Computed values

Crystal & Symmetry & Functional & Result \\
\hline
FrPtCl$_5$F & Cm & DFT (PBEsol) & cell volume (16 atoms) 437.0 Å³; volume per atom 27.31 Å³ \\
Zn$_6$SeS$_2$Te$_3$ & P31m & Stillinger-Weber (force field) & cell volume V 296.6 Å³; number of formula units Z 1 \\
Ba$_2$Pd$_5$As$_4$ & Fmmm & DFT (r2SCAN) & conventional cell volume (Z = 4) 953.9 Å³ \\
LiHfSe2 & P3m1 & DFT (r2SCAN) & unit cell volume (20 atoms) 403.0 Å³ \\
BaNbN$_2$O$_8$ & P$\bar{3}$m1 & DFT (PBEsol) & cell volume V (12 atoms) 155.9 Å³ \\
HfZrMn$_3$Ge$_4$ & Fmm2 & MACE-MPA-0 (machine-learned potential) & volume of the unit cell (36 atoms) 562.9 Å³ \\
ZrS$_2$O$_6$ & P$\bar{3}$m1 & rev-vdW-DF2 & unit-cell volume 134.2 Å³; number of atoms in the cell 9 \\
Ta3Zr2CN4 & P3m1 & r2SCAN+SOC & unit cell volume 114.8 Å³; number of formula units Z 1; volume per atom 11.48 Å³ \\
RuCu$_2$ & I4/mmm & PET-MAD-S 1.6 (machine-learned potential) & unit cell volume (6 atoms) 74.23 Å³ \\
InAl$_2$SbAs$_2$ & Cm & DFT (PBEsol) & unit-cell volume 317.5 Å³; number of atoms in the cell 12 \\
Os & P6$_3$/mmc & DFT (LDA) & unit cell volume (2 atoms) 27.40 Å³ \\
CuAsTe & Pnma & SevenNet-l3i5 (machine-learned potential) & volume of the unit cell 307.3 Å³; number of atoms in the cell 12; volume per atom 25.60 Å³ \\